Calculated properties

At the r²SCAN level, NaMoO6Br (#18) shows an optical dielectric constant calculated with r2SCAN of 4.27. At the r²SCAN level, HgAg2SiSe3S (#8) shows an optical dielectric constant calculated with r2SCAN of 8.11.